* ordered In₀.₄Ga₀.₂Al₀.₄As (R3m, rhombohedral): MACE-MPA-0 (machine-learned potential) cell volume (hexagonal axes) 773.1 Å³, number of atoms in the cell 30
* MgScS₂ (R3̄m, rhombohedral): DFT (PBEsol) volume of the unit cell (hexagonal axes, Z = 3) 206.9 Å³
* Sn5SiN8 (R-3m): DFT (r2SCAN) cell volume V (hexagonal axes) 518.0 Å³, number of atoms in the cell 42
* Ac₂BiScS₆ (P2₁/c, monoclinic): r²SCAN+rVV10 conventional cell volume (20 atoms) 509.0 Å³